First-principles data

BaAgTlC3S2 in P-3m1 was studied in r2SCAN+rVV10, where its unit cell volume (16 atoms) equals 337.8 Å³ and its volume per atom equals 21.11 Å³. CsNiCl3 in P63/mmc was studied in MACE-MPA-0+D3(BJ) (machine-learned potential), where its unit cell volume (Z = 2) equals 267.6 Å³. HfSn2S6 in R-3 was studied in r2SCAN+D3(BJ), where its unit cell volume (hexagonal axes) equals 623.7 Å³ and its number of atoms in the cell equals 27. Within GGA-PBEsol, SrCaO2 in Pnma is found to have a unit cell volume of 247.5 Å³ and a number of formula units Z of 4. orthorhombic InS was studied in r2SCAN+D4, where its unit cell volume (8 atoms) equals 192.2 Å³. Ag in Fm-3m was studied in GFN1-xTB (tight binding), where its unit cell volume equals 75.62 Å³ and its number of atoms in the cell equals 4. Within WC, Ag2ZnSnS4 in Fmm2 is found to have a unit cell volume of 726.8 Å³, a number of formula units Z of 4 and a volume per atom of 22.71 Å³. BaCuGa2 in Cmcm was studied in PET-OMAD-S (machine-learned potential), where its unit cell volume (Z = 4) equals 352.9 Å³. Within TM, VMo5Ge2 in P-4m2 is found to have a unit cell volume (8 atoms) of 117.4 Å³. Within GFN1-xTB (tight binding), Ga4SbN3 in P-43m is found to have a unit cell volume of 130.6 Å³ and a number of atoms in the cell of 8. Within AM05, SiGe7 in Pmm2 is found to have a unit cell volume of 182.1 Å³ and a number of formula units Z of 1. Within GGA-PBEsol, ScAl3O6 in P-3m1 is found to have a unit cell volume of 97.33 Å³, a number of formula units Z of 1 and a volume per atom of 9.733 Å³. Ir4CuAl2Ga in Fmm2 was studied in PET-OMAD-S (machine-learned potential), where its unit cell volume equals 424.3 Å³, its number of formula units Z equals 4 and its volume per atom equals 13.26 Å³. Au in Im-3m was studied in sX-LDA, where its unit cell volume (2 atoms) equals 34.89 Å³. Within SevenNet-l3i5 (machine-learned potential), ordered Sn0.5Si0.5O2 in R-3m is found to have a unit cell volume (hexagonal axes, 36 atoms) of 821.1 Å³. Within r²SCAN, stannite Ag2ZnSiSe4 in I-42m is found to have a unit cell volume (16 atoms) of 386.4 Å³.